{"formula": "NbCo3O8", "sg": "P1", "xc": "r²SCAN+U", "cell volume V (Z = 2) [Å³]": 249.6}
{"formula": "RhKCs2F6", "sg": "Fm-3m", "xc": "DFT-r2SCAN", "cell volume [Å³]": 744.1, "number of formula units Z": 4, "volume per atom [Å³]": 18.60}
{"formula": "TmAsS", "sg": "Pnma", "xc": "DFT-r2SCAN", "volume of the conventional unit cell (Z = 4) [Å³]": 238.7, "volume per atom [Å³]": 19.89}
{"formula": "RbCsO", "sg": "R-3m", "xc": "DFT-HSE06", "conventional cell volume (hexagonal axes, 18 atoms) [Å³]": 592.7}
{"formula": "ZnCdNa2P2", "sg": "P-6m2", "xc": "MS2", "unit-cell volume [Å³]": 127.6, "number of formula units Z": 1}
{"formula": "Al3Ba2Ge", "sg": "Pmm2", "xc": "DFT-r2SCAN", "unit cell volume [Å³]": 180.7, "number of formula units Z": 1}
{"formula": "Sc3Te4", "sg": "Pbam", "xc": "r²SCAN+rVV10", "cell volume V (Z = 2) [Å³]": 398.4}
{"formula": "α-ferrous sulphate", "xc": "MACE-MPA-0 (machine-learned potential)", "conventional cell volume [Å³]": 295.4, "number of formula units Z": 4}